According to HSE, AgCo2Zr2 (#71) (remark: doubtful: it relaxed to a cell whose proportions differ from the given one's by over 8%) has a unit cell volume (10 atoms) of 176.2 Å³ and a volume per atom of 17.62 Å³.

At the r2SCAN+rVV10 level, YLi3S3 (#148) shows a cell volume V (hexagonal axes) of 802.6 Å³ and a number of formula units Z of 6.

At the WC level, Sn2GeC (#156) shows a unit-cell volume of 86.95 Å³ and a number of formula units Z of 1.

At the HSE level, Co(OH)2 (P-3m1) shows a unit cell volume (5 atoms) of 41.65 Å³.

At the optPBE-vdW level, Au2HgSiSSe3 (Cm) shows a unit-cell volume of 418.4 Å³ and a number of atoms in the cell of 16.

At the r²SCAN level, palladium monotelluride (PdTe) (#186) shows a volume of the unit cell of 105.2 Å³, a number of atoms in the cell of 4 and a volume per atom of 26.30 Å³.

At the PBE+U level, CrCs3F6 (#225) shows a unit cell volume (Z = 4) of 882.0 Å³ and a volume per atom of 22.05 Å³.

At the rev-vdW-DF2 level, wurtzite-derived Mg2SbN3 shows a unit cell volume of 341.4 Å³ and a number of atoms in the cell of 24.

According to GGA-PBEsol, NaK2Cl3 (I4/mmm) has a unit-cell volume of 334.7 Å³, a number of formula units Z of 2 and a volume per atom of 27.89 Å³.

At the GGA-PBEsol level, Cu4SnIn (#216) shows a conventional cell volume (Z = 4) of 355.6 Å³ and a volume per atom of 14.82 Å³.

According to HSE, CuBC4N4 (P-43m) has a unit cell volume (10 atoms) of 161.1 Å³ and a volume per atom of 16.11 Å³.

At the GGA-PBEsol level, Sn4Si (#166) shows a cell volume (hexagonal axes) of 949.4 Å³ and a number of formula units Z of 6.

According to LDA, AlB2-type zirconium diboride has a volume of the unit cell (3 atoms) of 29.50 Å³.

At the LDA level, scacchite (manganese(II) chloride) (remark: not the ground state) shows a conventional cell volume (hexagonal axes) of 185.2 Å³ and a number of atoms in the cell of 9.

According to GGA-PBEsol, WC-type ZrSe has a unit-cell volume (2 atoms) of 38.83 Å³ and a volume per atom of 19.41 Å³.

At the GGA-PBE level, Mo3Lu2Si4 (#14) shows a volume of the unit cell of 294.3 Å³ and a number of atoms in the cell of 18.

At the HSE level, vanadium digermanide (VGe2) (#139) shows a unit cell volume of 85.53 Å³, a number of formula units Z of 2 and a volume per atom of 14.26 Å³.

According to r²SCAN, SnCuHoCl6 (#146) has a volume of the conventional unit cell (hexagonal axes) of 751.7 Å³ and a number of formula units Z of 3.

According to r²SCAN, Ca2IrPt3 (R-3m) has a volume of the conventional unit cell (hexagonal axes, 18 atoms) of 331.0 Å³.

At the r²SCAN level, AuW2 (#12) shows a unit-cell volume of 197.1 Å³ and a number of atoms in the cell of 12.

According to GGA-PBEsol, Pd4WHf3Si4 (#6) has a unit-cell volume (Z = 1) of 183.5 Å³ and a volume per atom of 15.29 Å³.

At the PET-OMat-S (machine-learned potential) level, WSb2 (Pnnm) shows a unit-cell volume of 141.5 Å³, a number of atoms in the cell of 6 and a volume per atom of 23.58 Å³.

At the GGA-PBEsol level, SbTe4 (#124) shows a conventional cell volume of 310.9 Å³ and a number of formula units Z of 2.

According to MACE-MPA-0 (machine-learned potential), Na3GaP2O8 (C2/m) has a volume of the conventional unit cell (Z = 2) of 325.5 Å³.